Simulation summary

Within r²SCAN, the 119Sn Mössbauer spectrum of YRh2Sn (I4/mmm) is found to have a Sn isomer shift relative to CaSnO₃ or SnO₂ of 1.52 mm/s, a nuclear quadrupole splitting of Sn of 0.07 mm/s, a Sn-site Vzz of -0.79 ×10²¹ V/m² and a quadrupole asymmetry parameter for tin of 0.00.
Within r²SCAN, the 119Sn Mössbauer spectrum of SrZn2GaSn (I4mm) is found to have a Sn isomer shift relative to CaSnO₃ or SnO₂ of 1.87 mm/s, a nuclear quadrupole splitting of Sn of -0.18 mm/s, a Sn-site Vzz of 2.12 ×10²¹ V/m² and a quadrupole asymmetry parameter for tin of 0.00.
Within r2SCAN+rVV10, Sn-119 Mossbauer data on Ba₃Sn₂Bi₂ (C2/m) is found to have a Sn isomer shift relative to CaSnO₃ or SnO₂ of 2.38 mm/s, a nuclear quadrupole splitting of Sn of 1.88 mm/s, a Sn-site Vzz of -21.6 ×10²¹ V/m² and a quadrupole asymmetry parameter for tin of 0.56.
Within r²SCAN, the 119Sn Mössbauer spectrum of Sr8Sn2Ge (C2/m) is found to have a Sn isomer shift relative to CaSnO₃ or SnO₂ of 1.88 mm/s.
The 119Sn Mössbauer spectrum of Pt2GaSn (P-6m2) was studied in r²SCAN, where its Sn isomer shift relative to CaSnO₃ or SnO₂ equals 1.75 mm/s, its nuclear quadrupole splitting of Sn equals -0.47 mm/s, its Sn-site Vzz equals 5.71 ×10²¹ V/m² and its quadrupole asymmetry parameter for tin equals 0.00.
Within r²SCAN, the 119Sn Mössbauer spectrum of ScRu2Sn (P4/mmm) is found to have a Sn isomer shift relative to CaSnO₃ or SnO₂ of 1.29 mm/s, a nuclear quadrupole splitting of Sn of 0.61 mm/s, a Sn-site Vzz of -7.34 ×10²¹ V/m² and a quadrupole asymmetry parameter for tin of 0.00.
Within r²SCAN, the 119Sn Mössbauer spectrum of Au2GaSn (Pmmn) is found to have a Sn isomer shift relative to CaSnO₃ or SnO₂ of 2.34 mm/s, a nuclear quadrupole splitting of Sn of 0.16 mm/s, a Sn-site Vzz of -1.79 ×10²¹ V/m² and a quadrupole asymmetry parameter for tin of 0.81.
The 119Sn Mössbauer spectrum of SrAuSn (C2/m) was studied in r²SCAN, where its Sn isomer shift relative to CaSnO₃ or SnO₂ equals 2.07 mm/s, its nuclear quadrupole splitting of Sn equals -1.11 mm/s, its Sn-site Vzz equals 13.3 ×10²¹ V/m² and its quadrupole asymmetry parameter for tin equals 0.13.